DFT results

BaAgScS3 (Cmcm) / DFT-r2SCAN / volume of the unit cell 548.6 Å³ / number of formula units Z 4 / volume per atom 22.86 Å³
monoclinic AlCoCu2 (C2/m) / PET-OMat-S (machine-learned potential) / volume of the unit cell (Z = 2) 95.70 Å³ / volume per atom 11.96 Å³
orthorhombic AuCu2Ta3Zn6 (Cmmm) / DFT-r2SCAN / volume of the unit cell (24 atoms) 352.2 Å³ / volume per atom 14.67 Å³
tetragonal Cu2MnRh5 (I4/mmm) / DFT-r2SCAN (remark: doubtful) / volume of the unit cell 211.6 Å³ / number of atoms in the cell 16 / volume per atom 13.22 Å³
rhombohedral GeNSc2 (R-3m) / DFT-r2SCAN / volume of the unit cell (hexagonal axes) 183.8 Å³ / number of formula units Z 3 / volume per atom 15.32 Å³
monoclinic NaO5TaTi (P2_1/m) / DFT-r2SCAN / volume of the unit cell 219.8 Å³ / number of formula units Z 2
monoclinic Au6ScZr2 (C2/m) / DFT-r2SCAN / volume of the unit cell 338.4 Å³ / number of formula units Z 2
D022 InPd3 / DFT-r2SCAN / volume of the unit cell 128.5 Å³ / number of formula units Z 2
BaAl2H8 (R-3m) / DFT-r2SCAN / volume of the unit cell (hexagonal axes) 434.9 Å³ / number of atoms in the cell 33
monoclinic As7Ge4InRb2 (Cm) / DFT-r2SCAN / volume of the unit cell (28 atoms) 800.2 Å³ / volume per atom 28.58 Å³
monoclinic C3O8W (C2) / DFT (LDA) / volume of the unit cell (24 atoms) 213.2 Å³
PbBr2 (P-3m1) / r²SCAN+rVV10 / volume of the unit cell 105.8 Å³ / number of formula units Z 1 / volume per atom 35.25 Å³
rhombohedral HgSSeZn (R3m) / r²SCAN+rVV10 / volume of the unit cell (hexagonal axes) 286.9 Å³ / number of atoms in the cell 12
tetragonal MgPd5Sb (P4/mmm) / DFT-r2SCAN / volume of the unit cell (7 atoms) 117.9 Å³
wurtzite GaP (P6_3mc) / DFT-PBEsol / volume of the unit cell 80.44 Å³ / number of atoms in the cell 4 / volume per atom 20.11 Å³
orthorhombic CsGeS4Y (P2_12_12_1) / r²SCAN+rVV10 / volume of the unit cell 760.2 Å³ / number of atoms in the cell 28